Computed values

compound; symmetry; theory; largest squared coupling factor of the longitudinal thickness mode [%]; maximum longitudinal piezoelectric coefficient d33 [pC/N]; largest e33 over all crystal orientations [C/m2]; maximum effective transverse piezoelectric coefficient e31,f [C/m2]; largest g33 over all crystal orientations [mV m/N]; highest thin-film figure of merit for energy harvesting (e31,f²/ε) [GPa]
Ba3SnS4 (barium tin sulfide); #160; r2SCAN; 7.7; 33.5; 0.59; 0.51; 248.1; 2.1
(H3O)LiSeO4; #1; r2SCAN; 7.2; 12.1; 0.38; 0.43; 258.0; 3.4
BaSnGe3O9; P-6c2; r2SCAN; 0.0; 0.6; 0.05; 0.07; 7.8; 0.1